Compound	Symmetry	Theory	Result
GaAl<sub>2</sub>As<sub>3</sub>	C222, No. 21	r2SCAN meta-GGA	volume of the conventional unit cell (24 atoms) 548.3 Å³
Cr<sub>2</sub>SiO<sub>4</sub> (chromous orthosilicate)	Fddd, No. 70	r2SCANh	cell volume (Z = 8) 610.4 Å³
TeMoO6	Pmm2	PET-MAD-S 1.6 (machine-learned potential)	volume of the unit cell (Z = 1) 109.8 Å³
BaSrPd<sub>2</sub>	Pmc2<sub>1</sub>, No. 26	r2SCAN meta-GGA	unit-cell volume (8 atoms) 230.9 Å³
ScGe (scandium monogermanide)	Cmcm, No. 63	r2SCAN meta-GGA	cell volume V 152.5 Å³; number of atoms in the cell 8
KTl<sub>2</sub>F<sub>7</sub>	Cmmm, No. 65	HSE06 hybrid DFT	unit cell volume 333.8 Å³; number of atoms in the cell 20
SrAg<sub>3</sub>O<sub>4</sub>	Pm-3n, No. 223	r2SCAN meta-GGA	unit-cell volume (16 atoms) 222.9 Å³
ZrPd<sub>8</sub>	Immm, No. 71	SOGGA	unit cell volume 267.5 Å³; number of formula units Z 2
YAg<sub>2</sub>Ga	Pmma, No. 51	r2SCAN meta-GGA	cell volume 169.5 Å³; number of formula units Z 2
Zn<sub>2</sub>(BF<sub>4</sub>)As	P2<sub>1</sub>2<sub>1</sub>2<sub>1</sub>, No. 19	r2SCAN meta-GGA	unit cell volume (Z = 4) 509.4 Å³
In3Ga2P5	C2	SevenNet-l3i5 (machine-learned potential)	unit-cell volume (20 atoms) 481.6 Å³
CdZnTe<sub>2</sub>	R3m, No. 160	PET-MAD-S 1.6 (machine-learned potential)	volume of the unit cell (hexagonal axes) 381.0 Å³; number of atoms in the cell 12
AlSe	Pnnm	r2SCAN meta-GGA	unit-cell volume 213.4 Å³; number of formula units Z 4
arsenolite (As2O3)	Fd-3m	PET-OMAD-S+D3(BJ) (machine-learned potential)	unit cell volume (80 atoms) 1210 Å³; volume per atom 15.12 Å³
HfSiTe (hafnium silicon telluride)	P4/nmm, No. 129	MACE-MPA-0 (machine-learned potential)	cell volume (Z = 2) 131.5 Å³
NbIrPb	F-43m, No. 216	HSE06 hybrid DFT	unit cell volume (Z = 4) 245.0 Å³
AgSc7B24O48	C2	PBE0	cell volume 1861 Å³; number of atoms in the cell 160
C3H5N3O8	Cmc21	r2SCAN+D3(BJ)	unit-cell volume 756.6 Å³; number of atoms in the cell 76
Zr<sub>2</sub>TaSi<sub>2</sub>	P4/mbm, No. 127	PET-OMat-S (machine-learned potential)	conventional cell volume (Z = 2) 177.2 Å³
LaMnGa3	P4/nmm	r2SCAN meta-GGA	unit cell volume 202.3 Å³; number of atoms in the cell 10
A15 Mo<sub>3</sub>Al	Pm-3n, No. 223	DFT-LDA	volume of the conventional unit cell (8 atoms) 116.9 Å³; volume per atom 14.61 Å³
W<sub>2</sub>SSe<sub>3</sub>	Pmn2<sub>1</sub>, No. 31	GFN1-xTB (tight binding)	unit cell volume (12 atoms) 220.3 Å³
2H-metallic silver	-	r2SCAN meta-GGA	cell volume 34.63 Å³; number of atoms in the cell 2
MgZrZn	P4/nmm, No. 129	DFT-LDA	unit cell volume (Z = 2) 110.7 Å³
MgAg<sub>4</sub>As<sub>2</sub>	R-3m, No. 166	PET-OMat-S (machine-learned potential)	volume of the unit cell (hexagonal axes) 394.7 Å³; number of atoms in the cell 21; volume per atom 18.79 Å³
Al<sub>4</sub>GeAs<sub>2</sub>I<sub>2</sub>	I-4m2, No. 119	r2SCAN+rVV10	unit cell volume 498.6 Å³; number of formula units Z 2
AlP (aluminum monophosphide)	P-6m2, No. 187	DFT (PBEsol)	conventional cell volume 32.88 Å³; number of formula units Z 1
Pt<sub>2</sub>SiGe	Pmc2<sub>1</sub>, No. 26	DFT (PBEsol)	unit-cell volume 124.5 Å³; number of formula units Z 2; volume per atom 15.56 Å³
TiVRhPt	Pmmm, No. 47	DFT-LDA	volume of the conventional unit cell 55.11 Å³; number of atoms in the cell 4
SnGeSe2	Pmc21	DFT (PBE)	cell volume V 210.8 Å³; number of formula units Z 2
IrPtCuAl<sub>6</sub>	P4mm, No. 99	MACE-MPA-0 (machine-learned potential)	unit-cell volume (Z = 1) 153.8 Å³
CrVO<sub>3</sub>	R3c, No. 161	r2SCAN+U	unit-cell volume (hexagonal axes) 297.6 Å³; number of formula units Z 6